When monoclinic Ni4 V1 Zn1 in C2/m is calculated with r²SCAN, the bulk modulus B is 208 GPa.